Calculated properties

- KNaBeH4 in P63: r²SCAN effective mass of holes in the a–b plane 2.6 m0, m_h* along c 4.2 m0
- C15H15Hf in #176: r2SCAN+rVV10 effective mass of holes in the a–b plane 19 m0
- Cs2S2O6 in P63mc: r²SCAN effective mass of holes in the a–b plane 8.6 m0, m_h* along c 1.5 m0
- cobalt chromium oxide Co5CrO12 in #2: r2SCAN+U+rVV10 hole effective mass along [1−10] 1.2 m0
- RbClF4 in #140: r²SCAN effective mass of holes in the a–b plane 43 m0, m_h* along c 15 m0
- sodium thallium silver chloride Na2TlAgCl6 in #146: r2SCAN+rVV10 effective mass of holes in the a–b plane 2.7 m0, m_h* along c 1.6 m0
- Ba3Mn2Ge4O14 in C2: r2SCAN+U hole effective mass along the b axis 2.0 m0
- Ga2TeSe4 in I4/m: r2SCAN+rVV10 effective mass of holes in the a–b plane 1.3 m0, m_h* along c 0.69 m0